DFT results

monoclinic SrAgBiS3 in P2_1/m was studied in r2SCAN+rVV10 shifted to the HSE06 gap, where its zero-frequency electronic refractive index equals 2.78, its ε_inf equals 7.71, its optical constant n at 589 nm equals 3.07, its optical anisotropy Δn in the long-wavelength limit equals 0.084, its birefringence at 589 nm equals 0.138 and its energy at which direct absorption first reaches 1 per micrometre equals 2.56 eV.

orthorhombic BaFeN3 in Pmc2_1 was studied in r2SCAN meta-GGA, where its electron effective mass along [010] equals 0.93 mₑ, its conduction-band effective mass along c equals 2.0 mₑ and its electron effective mass along a equals 2.6 mₑ.